Simulation summary

- arsenic triselenide [C2/m], As-on-Se antisite defect, Wyckoff site 4i, x = 0.27, y = 0, z = 0.33: HSE06 hybrid DFT (remark: further charges may be stable) E(+1/−1) - E_VBM 0.37 eV, E_CBM - E(+1/−1) 0.63 eV